DFT results

crystal  symmetry  method  remark  result
TeO2  Fdd2  r²SCAN  signs depend on the cell's orientation  electro-optic tensor element r42 -6.32 pm/V; electro-optic tensor element r51 -4.77 pm/V; electro-optic tensor element r33 -4.72 pm/V; electro-optic tensor element r13 -1.67 pm/V; electro-optic tensor element r23 -1.66 pm/V
BaZn2B2O6  P212121  r²SCAN  signs depend on the cell's orientation  electro-optic tensor element r41 1.74 pm/V; electro-optic tensor element r63 0.19 pm/V; electro-optic tensor element r52 -0.05 pm/V
CuMgLaP2  P3m1  r²SCAN  signs depend on the cell's orientation  electro-optic tensor element r13 -1.22 pm/V; electro-optic tensor element r51 -1.02 pm/V; electro-optic tensor element r33 -0.89 pm/V; electro-optic tensor element r22 0.76 pm/V
LaSiBO5 stillwellite  P31  r²SCAN  signs depend on the cell's orientation  electro-optic tensor element r33 0.61 pm/V; electro-optic tensor element r11 -0.44 pm/V; electro-optic tensor element r22 -0.37 pm/V; electro-optic tensor element r51 -0.28 pm/V; electro-optic tensor element r13 0.11 pm/V; electro-optic tensor element r41 -0.08 pm/V